First-principles data

At the DFT (PBEsol) level, B19 TiAu martensite shows a unit cell volume (Z = 2) of 64.94 Å³ and a volume per atom of 16.24 Å³.
At the DFT (PBEsol) level, Co2PtAl3 (Cmmm, orthorhombic) shows a conventional cell volume (12 atoms) of 148.1 Å³ and a volume per atom of 12.34 Å³.
At the r2SCAN+U level, MnSnO4 (Cmmm, orthorhombic) shows a unit-cell volume of 128.4 Å³ and a number of formula units Z of 2.
At the DFT (PBEsol) level, IrGe (Pnma, orthorhombic) shows a cell volume V (8 atoms) of 123.4 Å³ and a volume per atom of 15.43 Å³.
According to r2SCAN+rVV10, Tl3TmTe6 (Cm, monoclinic) has a volume of the conventional unit cell (20 atoms) of 671.4 Å³ and a volume per atom of 33.57 Å³.
At the r2SCAN+rVV10 level, Na3ScPu2Se6 (C2/m, monoclinic) shows a unit cell volume of 603.6 Å³, a number of formula units Z of 2 and a volume per atom of 25.15 Å³.
At the SevenNet-0 (machine-learned potential) level, ordered ZnS0.5Se0.5 (P3m1, trigonal) shows a unit cell volume of 262.9 Å³ and a number of atoms in the cell of 12.
According to DFT (PBEsol), CrVCoSi (F-43m, cubic) has a unit cell volume of 177.9 Å³ and a number of atoms in the cell of 16.
At the hybrid DFT (HSE06) level, NaLiTe (P4/nmm, tetragonal) shows a cell volume (6 atoms) of 149.1 Å³.
At the DFT (r2SCAN) level, CdSbBO5 (C2/c) shows a unit cell volume (Z = 4) of 343.7 Å³ and a volume per atom of 10.74 Å³.
According to MACE-MPA-0 (machine-learned potential), Nb2Cu3Ti (P6_3/mmc, hexagonal) has a unit cell volume of 177.4 Å³, a number of formula units Z of 2 and a volume per atom of 14.78 Å³.
According to DFT (r2SCAN), Ru5Rh3 (Im-3m, cubic) has a unit cell volume of 231.0 Å³ and a number of formula units Z of 2.